First-principles data

InSnSb in P3m1 | r²SCAN | resistivity at 300 K (a) 21 μΩ cm | resistivity at 300 K (c) 18 μΩ cm
Ge4Se3S in Pmn21, (110) surface, ending in GeS over GeSe | r²SCAN | tensile surface stress averaged over directions 0.4 N/m
tetragonal SrRhGe$_{3}$ in I4mm, tetragonal | r²SCAN | rms displacement along one axis at 298 K (Sr) 0.092 Å | rms displacement along one axis at 298 K (Rh) 0.076 Å | rms displacement along one axis at 298 K (Ge) 0.093 Å
triclinic BaAg$_{2}$GeTeS$_{3}$ in P1, triclinic | r²SCAN+rVV10 | distance to the next valence band 1.32 eV
tetragonal Cd$_{2}$GeS$_{4}$ in I$\bar{4}$, tetragonal | GGA-PBEsol | lowest optical phonon at the zone centre (negative if imaginary) 64.09 cm⁻¹
orthorhombic Ag$_{3}$Sn in Pmm2, orthorhombic | r²SCAN | states at the Fermi level per eV per atom of its element (Ag 4d) 0.045 | states at the Fermi level per eV per atom of its element (Sn 5s) 0.094 | states at the Fermi level per eV per atom of its element (Sn 5p) 0.44
hexagonal In$_{2}$C in P6$_{3}$/mmc, hexagonal | HISS (remark: doubtful) | calculated band gap 0.38 eV
monoclinic Sr$_{2}$Bi$_{2}$O$_{2}$Te$_{3}$ in C2/m, monoclinic | r²SCAN + spin-orbit coupling (remark: The undoped crystal's own electrons and holes change the coefficient by 10 μV/K or more up to 10¹⁹ per cm³ at 900 K, and the second set's often at heavier doping and lower temperature too. Those values hang on the gap, and on giving electrons and holes the same relaxation time. r2SCAN usually makes a gap too narrow. HSE06 gives these bands a gap of 0.84 eV) | undoped carriers of each sign (600 K) 8e+16 per cm³ | undoped carriers of each sign (900 K) 1.9e+18 per cm³